Computed values

Lu1 Zr3 (space group P4/mmm, tetragonal) | PET-OMat-S (machine-learned potential) | frequency of the lowest Γ-point optical mode (negative values denote imaginary frequencies): 65.29 1/cm
Ag4 Br5 Fr1 (space group Immm, orthorhombic) | PET-MAD-S 1.6 (machine-learned potential) | frequency of the lowest Γ-point optical mode (negative values denote imaginary frequencies): -71.83 1/cm
Ag1 Cu1 F6 (space group R-3, rhombohedral) | HISS | frequency of the lowest Γ-point optical mode (negative values denote imaginary frequencies): 122.0 1/cm
B1 Ba1 Ir2 P1 (space group I4mm, tetragonal) | HSE06 | frequency of the lowest Γ-point optical mode (negative values denote imaginary frequencies): 79.08 1/cm
Ni5 Sn1 (space group R32, rhombohedral) | HSE06 | frequency of the lowest Γ-point optical mode (negative values denote imaginary frequencies): 97.02 1/cm
B1 Ba3 O3 Sb1 (space group P6<sub>3</sub>/mmc, hexagonal) | PBEsol | frequency of the lowest Γ-point optical mode (negative values denote imaginary frequencies): 46.43 1/cm | mean high-frequency relative permittivity: 5.604 | isotropic average of the lattice thermal conductivity tensor at 300 K: 1.670 W/m-K | basal-plane (⊥ c) lattice thermal conductivity at T = 300 K: 1.737 W/m-K | lattice contribution to the c-axis thermal conductivity at 300 K: 1.536 W/m-K | average lattice thermal conductivity of the isotopically pure crystal at 300 K: 1.704 W/m-K
As1 Si1 (space group I4mm, tetragonal), on the lattice of GeAs | r2SCAN | frequency of the lowest Γ-point optical mode (negative values denote imaginary frequencies): 170.0 1/cm | ρ<sub>ph</sub>(300 K) in the ab plane: 8.571 μΩ·cm | ρ<sub>ph</sub>(300 K) along c: 69.04 μΩ·cm | electron-phonon coupling parameter: 0.536 | electron mean free path (EMFP) at 300 K: 10.49 nm
MnPd2Ga (space group Fm-3m) | HSE06 | frequency of the lowest Γ-point optical mode (negative values denote imaginary frequencies): 115.1 1/cm
C<sub>2</sub>H<sub>3</sub>P (space group Cmc2<sub>1</sub>, orthorhombic), at 1.5 GPa | vdW-DF-C09 | frequency of the lowest Γ-point optical mode (negative values denote imaginary frequencies): 95.57 1/cm
Ge13 Sn1 (space group I-4m2, tetragonal) | PET-OMat-S (machine-learned potential) | frequency of the lowest Γ-point optical mode (negative values denote imaginary frequencies): 41.72 1/cm | isotropic average of the lattice thermal conductivity tensor at 300 K: 22.25 W/m-K | basal-plane (⊥ c) lattice thermal conductivity at T = 300 K: 26.14 W/m-K | average lattice thermal conductivity of the isotopically pure crystal at 300 K: 24.12 W/m-K
Cs1 I4 K2 Tl1 (space group P2/m, monoclinic) | LDA | frequency of the lowest Γ-point optical mode (negative values denote imaginary frequencies): 20.32 1/cm
Hf1 S4 Sc2 (space group Cmmm, orthorhombic) | SevenNet-0 (machine-learned potential) | frequency of the lowest Γ-point optical mode (negative values denote imaginary frequencies): 67.62 1/cm